zinc-blende ZnTe by DFT (PBE) -> unit cell volume 234.7 Å³, number of formula units Z 4
SrCoO3 (space group P4/mmm) by r2SCAN+U -> unit cell volume 56.00 Å³, number of formula units Z 1
monoclinic TiWNb₂O₈ (space group Pm) by DFT (PBEsol) -> unit cell volume 134.3 Å³, number of atoms in the cell 12
orthorhombic PdK₂Se₂ (space group Immm) by optB86b-vdW -> unit cell volume 266.4 Å³, number of formula units Z 2
monoclinic GaTe (space group C2/m) by OFR2 -> unit cell volume 724.6 Å³, number of formula units Z 12, volume per atom 30.19 Å³
orthorhombic GaIn₂As₂Sb (space group Imm2) by PET-OMat-S (machine-learned potential) -> unit cell volume (Z = 2) 356.2 Å³
trigonal GaIn₂Sb₃ (space group P3m1) by DFT (r2SCAN) -> unit cell volume 397.6 Å³, number of formula units Z 2
B2 W₀.₅Mo₀.₅ by DFT (r2SCAN) -> unit cell volume 31.64 Å³, number of atoms in the cell 2, volume per atom 15.82 Å³